Simulation summary

According to r2SCAN, tetragonal Y2Nb3Si4 (P41212, tetragonal) has a mean atoms-in-molecules (AIM) basin volume for Y of 14.8 Å3, a mean atoms-in-molecules (AIM) basin volume for Nb of 16.4 Å3 and a mean atoms-in-molecules (AIM) basin volume for Si of 20.9 Å3. At the r2SCAN level, rhombohedral CaPd4GaSn2 (R-3m, rhombohedral) shows a mean atoms-in-molecules (AIM) basin volume for Ca of 14.2 Å3, a mean atoms-in-molecules (AIM) basin volume for Pd of 20.7 Å3, a mean atoms-in-molecules (AIM) basin volume for Ga of 12.1 Å3 and a mean atoms-in-molecules (AIM) basin volume for Sn of 21.4 Å3. According to r2SCAN, monoclinic La8RuIr2Pd (P2/m, monoclinic) has a mean atoms-in-molecules (AIM) basin volume for La of 31.3 Å3, a mean atoms-in-molecules (AIM) basin volume for Ru of 36.6 Å3, a mean atoms-in-molecules (AIM) basin volume for Ir of 39.0 Å3 and a mean atoms-in-molecules (AIM) basin volume for Pd of 38.5 Å3. According to r2SCAN+rVV10, Sn4SeS3 (Pmn21) has a mean atoms-in-molecules (AIM) basin volume for Sn of 26.0 Å3, a mean atoms-in-molecules (AIM) basin volume for Se of 29.8 Å3 and a mean atoms-in-molecules (AIM) basin volume for S of 26.9 Å3. According to r2SCAN+rVV10, monoclinic C12H16Br2CuN8 (C2/c, monoclinic) has a mean atoms-in-molecules (AIM) basin volume for Cu of 11.5 Å3, a mean atoms-in-molecules (AIM) basin volume for C of 10.2 Å3, a mean atoms-in-molecules (AIM) basin volume for N of 13.7 Å3, a mean atoms-in-molecules (AIM) basin volume for H of 5.1 Å3 and a mean atoms-in-molecules (AIM) basin volume for Br of 39.4 Å3. At the r2SCAN level, hexagonal Rh6ZnP4 (P-6m2, hexagonal) shows a mean atoms-in-molecules (AIM) basin volume for Rh of 14.4 Å3, a mean atoms-in-molecules (AIM) basin volume for Zn of 12.0 Å3 and a mean atoms-in-molecules (AIM) basin volume for P of 12.7 Å3. According to r2SCAN, tetragonal Sc4FeIr3 (I4/mmm, tetragonal) has a mean atoms-in-molecules (AIM) basin volume for Sc of 9.8 Å3, a mean atoms-in-molecules (AIM) basin volume for Fe of 17.6 Å3 and a mean atoms-in-molecules (AIM) basin volume for Ir of 25.2 Å3. According to r2SCAN, tetragonal LaAgIn3 (I4mm, tetragonal) has a mean atoms-in-molecules (AIM) basin volume for La of 26.1 Å3, a mean atoms-in-molecules (AIM) basin volume for Ag of 24.3 Å3 and a mean atoms-in-molecules (AIM) basin volume for In of 25.9 Å3. At the r2SCAN+U level, monoclinic Mg2FeWO6 (P21/c, monoclinic) shows a mean atoms-in-molecules (AIM) basin volume for Mg of 4.9 Å3, a mean atoms-in-molecules (AIM) basin volume for Fe of 9.7 Å3, a mean atoms-in-molecules (AIM) basin volume for W of 8.4 Å3 and a mean atoms-in-molecules (AIM) basin volume for O of 12.9 Å3. According to r2SCAN, orthorhombic Sr5Ca2Sn3N2 (Cmmm, orthorhombic) has a mean atoms-in-molecules (AIM) basin volume for Sr of 20.7 Å3, a mean atoms-in-molecules (AIM) basin volume for Ca of 15.9 Å3, a mean atoms-in-molecules (AIM) basin volume for Sn of 51.8 Å3 and a mean atoms-in-molecules (AIM) basin volume for N of 20.9 Å3. According to r2SCAN, RbPtNp2S4 (Cmcm) has a mean atoms-in-molecules (AIM) basin volume for Rb of 25.6 Å3, a mean atoms-in-molecules (AIM) basin volume for Pt of 22.1 Å3, a mean atoms-in-molecules (AIM) basin volume for Np of 20.5 Å3 and a mean atoms-in-molecules (AIM) basin volume for S of 27.0 Å3. At the r2SCAN level, tetragonal YCo2NiB (P4/mmm, tetragonal) shows a mean atoms-in-molecules (AIM) basin volume for Y of 13.4 Å3, a mean atoms-in-molecules (AIM) basin volume for Co of 13.6 Å3, a mean atoms-in-molecules (AIM) basin volume for Ni of 13.7 Å3 and a mean atoms-in-molecules (AIM) basin volume for B of 8.7 Å3. According to r2SCAN+rVV10, hexagonal lithium iodide has a mean atoms-in-molecules (AIM) basin volume for Li of 4.1 Å3 and a mean atoms-in-molecules (AIM) basin volume for I of 59.3 Å3. According to r2SCAN+U, monoclinic BiGaCrO5 (C2/c, monoclinic) has a mean atoms-in-molecules (AIM) basin volume for Bi of 17.2 Å3, a mean atoms-in-molecules (AIM) basin volume for Ga of 8.6 Å3, a mean atoms-in-molecules (AIM) basin volume for Cr of 6.9 Å3 and a mean atoms-in-molecules (AIM) basin volume for O of 12.7 Å3. According to r2SCAN+U, tetragonal CuMgZnF6 (P42nm, tetragonal) has a mean atoms-in-molecules (AIM) basin volume for Cu of 8.8 Å3, a mean atoms-in-molecules (AIM) basin volume for Mg of 4.5 Å3, a mean atoms-in-molecules (AIM) basin volume for Zn of 8.6 Å3 and a mean atoms-in-molecules (AIM) basin volume for F of 13.1 Å3. According to r2SCAN+rVV10, trigonal TlHgScCl6 (P-31c, trigonal) has a mean atoms-in-molecules (AIM) basin volume for Tl of 32.4 Å3, a mean atoms-in-molecules (AIM) basin volume for Hg of 19.9 Å3, a mean atoms-in-molecules (AIM) basin volume for Sc of 9.7 Å3 and a mean atoms-in-molecules (AIM) basin volume for Cl of 32.3 Å3. At the r2SCAN+rVV10 level, orthorhombic TlCuThSe3 (Cmcm, orthorhombic) shows a mean atoms-in-molecules (AIM) basin volume for Tl of 29.9 Å3, a mean atoms-in-molecules (AIM) basin volume for Cu of 14.7 Å3, a mean atoms-in-molecules (AIM) basin volume for Th of 21.4 Å3 and a mean atoms-in-molecules (AIM) basin volume for Se of 31.9 Å3. At the r2SCAN level, tetragonal V5W4Rh (P4/mmm, tetragonal) shows a mean atoms-in-molecules (AIM) basin volume for V of 10.0 Å3, a mean atoms-in-molecules (AIM) basin volume for W of 18.5 Å3 and a mean atoms-in-molecules (AIM) basin volume for Rh of 18.5 Å3. According to r2SCAN, rhombohedral Ba6Ga5O (R-3c, rhombohedral) has a mean atoms-in-molecules (AIM) basin volume for Ba of 31.3 Å3, a mean atoms-in-molecules (AIM) basin volume for Ga of 33.7 Å3 and a mean atoms-in-molecules (AIM) basin volume for O of 17.0 Å3. According to r2SCAN, orthorhombic MoCr (Imma, orthorhombic) has a mean atoms-in-molecules (AIM) basin volume for Mo of 16.3 Å3 and a mean atoms-in-molecules (AIM) basin volume for Cr of 11.9 Å3. At the r2SCAN level, tetragonal Sr2MgAg3Al4 (P-4m2, tetragonal) shows a mean atoms-in-molecules (AIM) basin volume for Sr of 19.8 Å3, a mean atoms-in-molecules (AIM) basin volume for Mg of 8.2 Å3, a mean atoms-in-molecules (AIM) basin volume for Ag of 31.9 Å3 and a mean atoms-in-molecules (AIM) basin volume for Al of 20.7 Å3. At the r2SCAN level, monoclinic Cu2Ag2Au5 (C2/m, monoclinic) shows a mean atoms-in-molecules (AIM) basin volume for Cu of 11.9 Å3, a mean atoms-in-molecules (AIM) basin volume for Ag of 15.5 Å3 and a mean atoms-in-molecules (AIM) basin volume for Au of 18.3 Å3. At the r2SCAN level, MgAg6Zn5 (Immm) shows a mean atoms-in-molecules (AIM) basin volume for Mg of 5.8 Å3, a mean atoms-in-molecules (AIM) basin volume for Ag of 19.3 Å3 and a mean atoms-in-molecules (AIM) basin volume for Zn of 13.7 Å3. At the r2SCAN+rVV10 level, monoclinic C8H16O5Sn (C2/c, monoclinic) shows a mean atoms-in-molecules (AIM) basin volume for Sn of 12.3 Å3, a mean atoms-in-molecules (AIM) basin volume for H of 6.5 Å3, a mean atoms-in-molecules (AIM) basin volume for C of 8.5 Å3 and a mean atoms-in-molecules (AIM) basin volume for O of 15.8 Å3. At the r2SCAN+rVV10 level, BaAg2SiSe2S2 (C2) shows a mean atoms-in-molecules (AIM) basin volume for Ag of 21.5 Å3, a mean atoms-in-molecules (AIM) basin volume for Ba of 26.4 Å3, a mean atoms-in-molecules (AIM) basin volume for Si of 6.8 Å3, a mean atoms-in-molecules (AIM) basin volume for Se of 30.7 Å3 and a mean atoms-in-molecules (AIM) basin volume for S of 28.1 Å3. According to r2SCAN+rVV10, rhombohedral HgSn2As2 (R-3m, rhombohedral) has a mean atoms-in-molecules (AIM) basin volume for Hg of 28.4 Å3, a mean atoms-in-molecules (AIM) basin volume for Sn of 23.3 Å3 and a mean atoms-in-molecules (AIM) basin volume for As of 26.0 Å3. At the r2SCAN+rVV10 level, Cs2TlCl3 (R-3c) shows a mean atoms-in-molecules (AIM) basin volume for Cs of 37.7 Å3, a mean atoms-in-molecules (AIM) basin volume for Tl of 34.4 Å3 and a mean atoms-in-molecules (AIM) basin volume for Cl of 37.0 Å3. According to r2SCAN+rVV10, monoclinic Y5Se7 (C2/m, monoclinic) has a mean atoms-in-molecules (AIM) basin volume for Y of 15.4 Å3 and a mean atoms-in-molecules (AIM) basin volume for Se of 33.0 Å3. According to r2SCAN+rVV10, C12H10Br2N2 (P21/c) has a mean atoms-in-molecules (AIM) basin volume for C of 9.9 Å3, a mean atoms-in-molecules (AIM) basin volume for H of 6.1 Å3, a mean atoms-in-molecules (AIM) basin volume for N of 15.9 Å3 and a mean atoms-in-molecules (AIM) basin volume for Br of 34.1 Å3. According to r2SCAN+rVV10, orthorhombic K2SrInCl5 (Cmc21, orthorhombic) has a mean atoms-in-molecules (AIM) basin volume for K of 21.4 Å3, a mean atoms-in-molecules (AIM) basin volume for Sr of 18.7 Å3, a mean atoms-in-molecules (AIM) basin volume for In of 35.0 Å3 and a mean atoms-in-molecules (AIM) basin volume for Cl of 37.1 Å3. At the r2SCAN level, monoclinic Y6AgS5 (C2/m, monoclinic) shows a mean atoms-in-molecules (AIM) basin volume for Ag of 32.9 Å3, a mean atoms-in-molecules (AIM) basin volume for Y of 15.5 Å3 and a mean atoms-in-molecules (AIM) basin volume for S of 27.4 Å3. According to r2SCAN, tetragonal NbV5Rh2 (P-4m2, tetragonal) has a mean atoms-in-molecules (AIM) basin volume for Nb of 14.6 Å3, a mean atoms-in-molecules (AIM) basin volume for V of 11.2 Å3 and a mean atoms-in-molecules (AIM) basin volume for Rh of 20.7 Å3.